Tb2Tc2O7 (Fd-3m) by r2SCAN → unit-cell volume (88 atoms) 1075 Å³
TiZr2MoN4 (P3m1) by PBEsol → unit cell volume (8 atoms) 87.25 Å³, volume per atom 10.91 Å³
Li6AlTa24Se49 (Cm) by r2SCAN+rVV10 → volume of the conventional unit cell 4080 Å³, number of atoms in the cell 160
Sr2TeBr2 (R-3m) by rev-vdW-DF2 → cell volume (hexagonal axes) 557.9 Å³, number of atoms in the cell 15